Calculated properties

1. V2Zn2Cu3CsO10Cl (C2): r2SCAN+U total magnetic moment per atom 0.00 μ_B/atom
2. Ni2Pd2Pt4Fe11Mn (I4mm): PBEsol total magnetic moment per atom 1.69 μ_B/atom
3. Rh6Ni5Cr (Cmmm): r²SCAN total magnetic moment per atom 0.52 μ_B/atom
4. Mo5Sc4C9 (P6_3/mmc): r²SCAN total magnetic moment per atom 0.00 μ_B/atom
5. ZrTi2Co3 (P4/mmm): r²SCAN total magnetic moment per atom 0.47 μ_B/atom
6. IrS2 (Pnma): r2SCAN+rVV10 total magnetic moment per atom 0.00 μ_B/atom
7. Zr4NiS8 (C2/m): r²SCAN total magnetic moment per atom 0.00 μ_B/atom
8. SnMn2Tl3F9 (P-3m1): r2SCAN+U total magnetic moment per atom 0.00 μ_B/atom
9. V3NaO7 (Pmmn): HSE06 total magnetic moment per atom 0.00 μ_B/atom
10. Cu3LaLi4F12 (Im-3): r2SCAN+U total magnetic moment per atom 0.10 μ_B/atom
11. Ni2Pt7, (11-20)-oriented film, approximately 7 Å thick, {211} in cubic notation, with gold replacing the outermost platinum: HSE06 total magnetic moment per atom 0.45 μ_B/atom
12. VMgCaI6 (P312), biaxially strained by -1% in the (0001) plane: r2SCAN+D3(BJ) total magnetic moment per atom 0.33 μ_B/atom
13. IrCu3 (R-3m): r²SCAN total magnetic moment per atom 0.00 μ_B/atom
14. LiCsSe (P4/nmm): r2SCAN+rVV10 total magnetic moment per atom 0.00 μ_B/atom
15. NbHf2O6 (P2_1/c): r²SCAN total magnetic moment per atom 0.00 μ_B/atom
16. Ga3Co4Nb (R-3m): r²SCAN total magnetic moment per atom 0.32 μ_B/atom
17. BiNdO2Te (P2_1/m): PBEsol total magnetic moment per atom 0.60 μ_B/atom
18. Dy6OsO12 (R-3): r2SCAN+rVV10 (remark: 4f moments left out; the magnetic order is undecided) total magnetic moment per atom 0.11 μ_B/atom
19. VMn2F8 (I-42m): r2SCAN+U total magnetic moment per atom 1.00 μ_B/atom
20. SnCeNa2Cl8 (P2/m): r2SCAN+rVV10 total magnetic moment per atom 0.12 μ_B/atom
21. rutile MoO2 (P42/mnm): r2SCAN+SOC total magnetic moment per atom 0.67 μ_B/atom
22. RbHfAsS (Pmmn): r²SCAN total magnetic moment per atom 0.00 μ_B/atom
23. Zn3V4Hf2C3 (C2/c): r²SCAN total magnetic moment per atom 0.07 μ_B/atom
24. NaCuUS4 (P21/m): r²SCAN total magnetic moment per atom 0.00 μ_B/atom
25. Pu3YN4 (Cmmm): r²SCAN total magnetic moment per atom 1.84 μ_B/atom
26. UPbTl2Br8 (P-1): r2SCAN+U total magnetic moment per atom 0.17 μ_B/atom
27. Ir2BaO5 (P-1): r2SCANh total magnetic moment per atom 0.00 μ_B/atom
28. UPa2LiO8 (F222): r²SCAN total magnetic moment per atom 0.08 μ_B/atom
29. MoWN4 (P6_3/mmc): r²SCAN total magnetic moment per atom 0.00 μ_B/atom
30. PuInBa2O6 (I4/m): r2SCAN+U total magnetic moment per atom 0.00 μ_B/atom
31. Al2SiTe (I-42d): HSE06+D3 total magnetic moment per atom 0.00 μ_B/atom
32. NbI2Cl2 (Immm): r2SCAN+rVV10 total magnetic moment per atom 0.00 μ_B/atom